Computed values

Within r2SCAN, OsSn2 [I4/mcm] is found to have a cell volume V of 237.5 Å³ and a number of atoms in the cell of 12.
Within LDA, Ge2Bi2SeSTe3 [Cm, #8] is found to have a cell volume V (18 atoms) of 514.1 Å³.
Within rev-vdW-DF2, PdTaNbS6 [Cm] is found to have a cell volume V of 345.8 Å³ and a number of atoms in the cell of 18.
Within HSE06, Sr2CrVO6 [Fm-3m, #225] is found to have a cell volume V of 448.8 Å³, a number of atoms in the cell of 40 and a volume per atom of 11.22 Å³.
Within r2SCAN, NbIr4Al5 [P4/mmm] is found to have a cell volume V (Z = 1) of 140.5 Å³.
Within rev-vdW-DF2, K2SnGeF6 [R3] is found to have a cell volume V (hexagonal axes) of 669.9 Å³, a number of formula units Z of 3 and a volume per atom of 22.33 Å³.
ZnTaVO6 [P1, #1] was studied in HSE06, where its cell volume V equals 130.4 Å³ and its number of formula units Z equals 1.
TiV2TaO8 [Pm] was studied in MACE-MPA-0 (machine-learned potential), where its cell volume V equals 133.3 Å³ and its number of atoms in the cell equals 12.
Within HSE06, HfV6O17 [C2, #5] is found to have a cell volume V (48 atoms) of 777.1 Å³.
Within r2SCAN, CaMn2GeN4 [P1, #1] is found to have a cell volume V (Z = 6) of 545.8 Å³.
Within rVV10, ZrPt2Se5Te [Cm, #8] is found to have a cell volume V of 450.5 Å³ and a number of atoms in the cell of 18.
WTeSe [P-6m2, #187] was studied in r2SCAN+rVV10, where its cell volume V equals 138.2 Å³ and its number of atoms in the cell equals 6.